Simulation summary

When LiSc(BH4)4 in Ccc2 is calculated with r2SCAN, the volume is 9.4 Å³ per atom.